First-principles data

Within r2SCAN+U+rVV10, Mn5CrO12 (C2/m) is found to have a ΔE_hull of 104 meV per atom and a density of 4.58 g/cm3.

Within r2SCAN+U+rVV10, FeAgRb₂Br₆ (Fm-3m, #225) is found to have a ΔE_hull of 6 meV per atom and a density of 4.50 g/cm3.

Within r2SCAN+rVV10, C₉H₆O₃W (P2₁/m, #11) is found to have a ΔE_hull of 350 meV per atom, an energy of cohesion of 5.53 eV/atom, a density of 2.74 g/cm3 and a formation energy per atom including spin-orbit coupling of -0.239 eV/atom.

Within r2SCAN, MgAm2(BO3)2 (C2/m) is found to have a ΔE_hull of 31 meV per atom, an energy of cohesion of 6.11 eV/atom, a density of 8.28 g/cm3 and a formation energy per atom including spin-orbit coupling of -2.825 eV/atom.

CdLaKCl₆ (P-31c, #163) was studied in r2SCAN+rVV10, where its ΔE_hull equals 82 meV per atom, its energy of cohesion equals 3.80 eV/atom and its density equals 3.00 g/cm3.

Within r2SCAN+rVV10, TaAg₂CsTe₄ (Ama2, #40) is found to have a ΔE_hull of 0.0 meV per atom, an energy of cohesion of 3.70 eV/atom, a density of 6.09 g/cm3 and a formation energy per atom including spin-orbit coupling of -0.516 eV/atom.

Within r2SCAN, Sr2PN3 (Cmce) is found to have a ΔE_hull of 0.0 meV per atom, an energy of cohesion of 4.76 eV/atom and a density of 4.76 g/cm3.

Within r2SCAN, RbZn4(BO3)3 (P2/c) is found to have a ΔE_hull of 4 meV per atom, an energy of cohesion of 5.12 eV/atom and a density of 4.00 g/cm3.

Au2InAsSe4 (P1) was studied in r2SCAN+rVV10, where its ΔE_hull equals 122 meV per atom, its energy of cohesion equals 3.18 eV/atom, its density equals 7.37 g/cm3 and its formation energy per atom including spin-orbit coupling equals -0.148 eV/atom.

TmSCl (Pmmn, #59) was studied in r2SCAN+rVV10 (remark: 4f levels left out), where its ΔE_hull equals 0.0 meV per atom and its density equals 5.15 g/cm3.

V₄O₅F₇ (P2₁, #4) was studied in r2SCAN+U, where its ΔE_hull equals 11 meV per atom and its density equals 3.52 g/cm3.

Within r2SCAN+rVV10, ThTe2At2 (C2/m) is found to have a ΔE_hull of 0.0 meV per atom, a density of 7.16 g/cm3 and a formation energy per atom including spin-orbit coupling of -0.945 eV/atom.

Within r2SCAN, MnCu₄Si₂S₇ (C2, #5) is found to have a ΔE_hull of 0.0 meV per atom, an energy of cohesion of 4.13 eV/atom and a density of 3.90 g/cm3.

Th₂NaRb₃Te₆ (C2/m, #12) was studied in r2SCAN+rVV10, where its ΔE_hull equals 25 meV per atom, its energy of cohesion equals 4.02 eV/atom, its density equals 5.30 g/cm3 and its formation energy per atom including spin-orbit coupling equals -1.405 eV/atom.

Within r2SCAN, CuK₃F₆ (P-1, #2) is found to have a ΔE_hull of 0.0 meV per atom, an energy of cohesion of 3.74 eV/atom and a density of 3.07 g/cm3.

Within r2SCAN+rVV10, BaPb2CdBr8 (P2/m) is found to have a ΔE_hull of 81 meV per atom, an energy of cohesion of 3.15 eV/atom, a density of 5.07 g/cm3 and a formation energy per atom including spin-orbit coupling of -1.298 eV/atom.

ZnCd₂K₃F₉ (P-3m1, #164) was studied in r2SCAN, where its ΔE_hull equals 18 meV per atom, its energy of cohesion equals 3.67 eV/atom and its density equals 4.12 g/cm3.

Within r2SCAN+rVV10, CaTl₃K₃I₈ (R-3m, #166) is found to have a ΔE_hull of 27 meV per atom, an energy of cohesion of 2.89 eV/atom, a density of 4.42 g/cm3 and a formation energy per atom including spin-orbit coupling of -1.271 eV/atom.

PaLaN₂Se (I4mm, #107) was studied in r2SCAN, where its ΔE_hull equals 48 meV per atom, its energy of cohesion equals 6.52 eV/atom, its density equals 8.08 g/cm3 and its formation energy per atom including spin-orbit coupling equals -2.053 eV/atom.

Within r2SCAN+rVV10, C6H18N2O6P2 (P21/c) is found to have a ΔE_hull of 126 meV per atom, an energy of cohesion of 4.27 eV/atom and a density of 1.67 g/cm3.

Be₄K₁₀O₉ (P-1, #2) was studied in r2SCAN, where its ΔE_hull equals 6 meV per atom, its energy of cohesion equals 4.04 eV/atom and its density equals 2.55 g/cm3.

Rb2LiCuH4 (Fddd) was studied in r2SCAN, where its ΔE_hull equals 0.0 meV per atom, its energy of cohesion equals 2.32 eV/atom and its density equals 2.89 g/cm3.

Within r2SCAN+rVV10, AuYSrTe₃ (Pnma, #62) is found to have a ΔE_hull of 11 meV per atom, an energy of cohesion of 4.32 eV/atom, a density of 6.92 g/cm3 and a formation energy per atom including spin-orbit coupling of -1.376 eV/atom.

Within r2SCAN+U, MoNaSi₂O₆ (C2/c, #15) is found to have a ΔE_hull of 65 meV per atom and a density of 4.05 g/cm3.